Simulation summary

Crystal & Symmetry & Functional & Result \\
\hline
As$_5$Ti$_4$ & I4/m & HSE06 & conventional cell volume 328.0 Å³; number of formula units Z 2 \\
Lu2Se3 & R-3 & r2SCAN & unit cell volume (hexagonal axes) 834.4 Å³; number of formula units Z 6 \\
Au$_2$HgS$_2$ & I$\bar{4}$2d & r²SCAN+rVV10 & unit-cell volume 1043 Å³; number of formula units Z 8 \\
Gd$_5$In & P4/mmm & SevenNet-0 (machine-learned potential) & cell volume V 187.0 Å³; number of formula units Z 1 \\
Ag$_2$InPt$_5$ & P4/mmm & r2SCAN & cell volume (8 atoms) 129.7 Å³; volume per atom 16.21 Å³ \\
MnSe2Br & C2/m & r²SCAN+rVV10 & cell volume V (Z = 4) 375.7 Å³; volume per atom 23.48 Å³ \\
Bi$_2$Ni$_2$O$_8$Sr & R$\bar{3}$ & PBE+U & conventional cell volume (hexagonal axes, 39 atoms) 563.2 Å³; volume per atom 14.44 Å³ \\
Al$_2$Co$_5$Ni & Amm2 & EAM (force field) & unit cell volume (16 atoms) 196.1 Å³ \\
Hf4Cr & I4/m & HSEsol & volume of the unit cell (10 atoms) 199.2 Å³; volume per atom 19.92 Å³ \\
NiAs-type vanadium monosulfide & - & PBEsol & unit cell volume (4 atoms) 51.03 Å³ \\
Cu$_2$O$_6$PbSi & R3 & PBEsol & unit-cell volume (hexagonal axes) 309.7 Å³; number of formula units Z 3 \\
Au$_8$HfTiZn$_6$ & Cmmm & r2SCAN & unit cell volume 521.1 Å³; number of atoms in the cell 32 \\